{"compound": "tetragonal KInAl2Te4", "space_group": "I422", "method": "DFT-HSE06", "theoretical bandgap energy [eV]": 2.63}